DFT results

SnGe<sub>2</sub>Si (space group I-42d, No. 122), (0 0 1)-oriented surface, 2 Ge termination above SnSi, from the bulk band edges; DFT-r2SCAN; conduction band minimum below the vacuum level: 3.98 eV
Mg<sub>3</sub>Ta<sub>6</sub>O<sub>11</sub> (space group P-3m1, No. 164), (10-10)-oriented surface, half a plane of O termination above MgO, from the bulk band edges; DFT-HSE06; conduction band minimum below the vacuum level: 2.82 eV
chalcopyrite-type CuPN<sub>2</sub>, (1 1 0)-oriented surface, N termination above CuP, from the bulk band edges; DFT-r2SCAN; conduction band minimum below the vacuum level: 3.16 eV
Ba<sub>2</sub>BiScO<sub>6</sub> (space group Fm-3m, No. 225), (1 0 0)-oriented surface, Ba<sub>2</sub>O<sub>2</sub> termination above BiScO<sub>4</sub>, from the bulk band edges; DFT-HSE06; conduction band minimum below the vacuum level: 1.46 eV
LaCrO3 (lanthanum chromite) (space group Pnma), (001) surface plane, terminated by 2 O, with O beneath, from the bulk band edges; r2SCAN+U; conduction band minimum below the vacuum level: 2.34 eV
baddeleyite (ZrO<sub>2</sub>), (1 1 0)-oriented surface, 10.9 Å thick; optPBE-vdW; conduction band minimum below the vacuum level: 2.42 eV; vs measured: ZrO2 (phase not stated): surface electron affinity = 2.5 eV
Ti<sub>3</sub>O<sub>5</sub> (space group C2/m, No. 12), (0 1 0)-oriented surface, Ti<sub>3</sub>O<sub>5</sub> termination above Ti<sub>3</sub>O<sub>5</sub>, from the bulk band edges; r2SCAN+U; conduction band minimum below the vacuum level: 3.23 eV
cubic SrHfO3 (space group Pm-3m), (100) surface, ending in SrO over HfO2, from the bulk band edges; DFT-r2SCAN; conduction band minimum below the vacuum level: 0.36 eV
Ca<sub>2</sub>LuRuO<sub>6</sub> (space group P2<sub>1</sub>/c, No. 14), (0 1 0)-oriented surface, O termination above O and Ca, from the bulk band edges; DFT-HSE06; conduction band minimum below the vacuum level: 4.31 eV
TlF (space group Pmmn, No. 59), (0 1 0)-oriented surface, 4.4 Å thick; DFT-HSE06; conduction band minimum below the vacuum level: 2.01 eV
RbCrI<sub>3</sub> (space group C2/c, No. 15), (0 0 1)-oriented surface, Rb termination above 2 I, from the bulk band edges; r2SCAN+U+rVV10; conduction band minimum below the vacuum level: 3.74 eV
K<sub>2</sub>MoO<sub>4</sub> (space group C2/m, No. 12), (2 0 -1)-oriented surface, K termination above O, from the bulk band edges; DFT-r2SCAN; conduction band minimum below the vacuum level: 0.31 eV
VIrGe (space group F-43m, No. 216), (3 1 1)-oriented surface, half a plane of Ir termination above Ge, from the bulk band edges; DFT-HSE06; conduction band minimum below the vacuum level: 3.75 eV
BaCF (space group C2/m, No. 12), (0 1 0)-oriented surface, 6.5 Å thick; PBEsol+D3; conduction band minimum below the vacuum level: 0.42 eV
MgHg2SSe2 (space group Cmc21), (100) surface, 12.7 Å film; DFT-PBEsol; conduction band minimum below the vacuum level: 4.70 eV
Cu2Nb8O21 (space group C2/m), (110) surface, ending in O over O and CuNb, from the bulk band edges; DFT-r2SCAN; conduction band minimum below the vacuum level: 4.55 eV
AuScO<sub>2</sub> (space group R-3m, No. 166), (01-12)-oriented surface, O termination above AuSc, from the bulk band edges; DFT-HSE06; conduction band minimum below the vacuum level: 2.47 eV
K<sub>2</sub>CdSnS<sub>4</sub> (space group I-42m, No. 121), (1 0 0)-oriented surface, 15.4 Å thick; SCAN; conduction band minimum below the vacuum level: 3.57 eV
HfGe<sub>2</sub>F<sub>8</sub> (space group C2/m, No. 12), (1 0 0)-oriented surface, Ge termination above 3 F, from the bulk band edges; DFT-HSE06; conduction band minimum below the vacuum level: 2.03 eV
InGa3Se3S, sheet; DFT-r2SCAN; conduction band minimum below the vacuum level: 3.90 eV
Cu<sub>4</sub>CdZnSn<sub>2</sub>S<sub>8</sub> (space group P-42m, No. 111), (0 0 1)-oriented surface, half a plane of Cu termination above 2 S and CdSn, from the bulk band edges; DFT-r2SCAN; conduction band minimum below the vacuum level: 4.63 eV
monoclinic AgO, (1 1 1)-oriented surface, O termination above 2 Ag, from the bulk band edges; DFT-r2SCAN; conduction band minimum below the vacuum level: 5.79 eV
ScIn(AsO4)2 (100) (space group I-4m2, no. 119), top layer 2 O, then ScInAs2O4, from the bulk band edges; DFT-HSE06; conduction band minimum below the vacuum level: 4.45 eV
La<sub>2</sub>NSeF (space group C2/m, No. 12), (1 1 0)-oriented surface, 15.1 Å thick; DFT-PBEsol; conduction band minimum below the vacuum level: 2.30 eV
Re2SSeTe2 (space group P-1, no. 2), 2D sheet, 3 layers; HISS; conduction band minimum below the vacuum level: 4.02 eV
La<sub>3</sub>BeInS<sub>7</sub> (space group P6<sub>3</sub>, No. 173), (10-10)-oriented surface, half a plane of In termination above S, from the bulk band edges; DFT-r2SCAN; conduction band minimum below the vacuum level: 3.36 eV
CaInAlS<sub>4</sub> (space group Cmcm, No. 63), (0 1 0)-oriented surface, 2 S termination above InAl, from the bulk band edges; DFT-r2SCAN; conduction band minimum below the vacuum level: 5.10 eV
TlEuMo2O8 (201) (space group P4/nnc, no. 126), top layer O (out of Mo2O2), then O, half a plane of Mo2O2, O, O, TlEu, O, O, O, Mo2O (out of Mo2O2) and O, from the bulk band edges; DFT-HSE06; conduction band minimum below the vacuum level: 5.81 eV
K3Ho(PO4)2 (space group P21/m), (10-1) surface, ending in 3 O over K, from the bulk band edges; DFT-HSE06 (remark: 4f levels left out); conduction band minimum below the vacuum level: -0.58 eV
Ba<sub>9</sub>Ge<sub>4</sub>O (space group I4/m, No. 87), (1 1 0)-oriented surface, Ba termination above Ge, from the bulk band edges; DFT-HSE06; conduction band minimum below the vacuum level: 1.73 eV
RbScGeBr<sub>6</sub> (space group P312, No. 149), (11-20)-oriented surface, 7.0 Å thick; DFT-HSE06; conduction band minimum below the vacuum level: 3.12 eV
Sr<sub>3</sub>MoO<sub>6</sub> (space group P2<sub>1</sub>/c, No. 14), (0 0 1)-oriented surface, O termination above 2 Sr, from the bulk band edges; DFT-r2SCAN; conduction band minimum below the vacuum level: 2.00 eV